Computed values

Within hybrid DFT (HSE06), SrCaLa4C2Sn2 (space group I4/mmm, no. 139) (remark: doubtful: the cell and its end members may not have kept one structure) is found to have a ΔH_mix relative to CaLa2CSn (P4/mmm) and SrLa2CSn (P4/mmm) of 2.582 meV atom⁻¹.